DFT results

Compound	Symmetry	Theory	Result
cubic NbC	-	PBEsol	conventional cell volume 88.13 Å³; number of formula units Z 4; volume per atom 11.02 Å³
tetragonal BaMgHfSe₄	P4/nbm	PBEsol	unit-cell volume (14 atoms) 433.2 Å³
rhombohedral LuInSe₂	R3m	r2SCAN+rVV10+SOC	cell volume (hexagonal axes) 323.3 Å³; number of atoms in the cell 12
monoclinic Sn₄SiGe₃	Cm	r2SCAN+rVV10	unit-cell volume 448.0 Å³; number of atoms in the cell 16